Calculated properties

Calculations on Ba₂Sr₂BiSbO (space group I4mm) with r²SCAN and r²SCAN+rVV10 (remark: signs depend on the cell's orientation) yield an ions' part of the Pockels coefficient (r13) of 3.57 pm/V, an ions' part of the Pockels coefficient (r33) of -0.86 pm/V and an ions' part of the Pockels coefficient (r51) of 0.50 pm/V.

Calculations on YAgSe₂ (space group P2₁2₁2₁) with r²SCAN (remark: signs depend on the cell's orientation) yield an ions' part of the Pockels coefficient (r63) of 1.41 pm/V, an ions' part of the Pockels coefficient (r41) of 1.37 pm/V and an ions' part of the Pockels coefficient (r52) of 1.11 pm/V.

With r²SCAN, we obtain for AgCd₂AlS₄ (space group I4̄2m) (remark: signs depend on the cell's orientation) an ions' part of the Pockels coefficient (r41) of 1.56 pm/V and an ions' part of the Pockels coefficient (r63) of 1.28 pm/V.

Calculations on ZnGa₂Te₃Se (space group P1) with r²SCAN and r²SCAN+rVV10 (remark: signs depend on the cell's orientation) yield an ions' part of the Pockels coefficient (r41) of 0.21 pm/V, an ions' part of the Pockels coefficient (r63) of 0.12 pm/V, an ions' part of the Pockels coefficient (r52) of 0.18 pm/V, an ions' part of the Pockels coefficient (r23) of 0.32 pm/V, an ions' part of the Pockels coefficient (r42) of -0.06 pm/V and an ions' part of the Pockels coefficient (r51) of -0.54 pm/V.

Calculations on BaMo₂O₅(SeO₃)₂ (space group Cmc2₁) with r²SCAN (remark: signs depend on the cell's orientation) yield an ions' part of the Pockels coefficient (r33) of 8.69 pm/V, an ions' part of the Pockels coefficient (r51) of 3.05 pm/V, an ions' part of the Pockels coefficient (r23) of -2.16 pm/V, an ions' part of the Pockels coefficient (r42) of -0.74 pm/V and an ions' part of the Pockels coefficient (r13) of -0.55 pm/V.

With r²SCAN, we obtain for Ag₂InBSe₄ (space group I4̄) (remark: signs depend on the cell's orientation) an ions' part of the Pockels coefficient (r51) of 0.38 pm/V, an ions' part of the Pockels coefficient (r41) of 1.46 pm/V, an ions' part of the Pockels coefficient (r13) of -0.02 pm/V and an ions' part of the Pockels coefficient (r63) of 0.46 pm/V.

With r²SCAN and r²SCAN+rVV10, we obtain for Sr₄Bi₂O (space group I4mm) (remark: signs depend on the cell's orientation) an ions' part of the Pockels coefficient (r13) of 2.66 pm/V, an ions' part of the Pockels coefficient (r51) of 0.65 pm/V and an ions' part of the Pockels coefficient (r33) of -0.29 pm/V.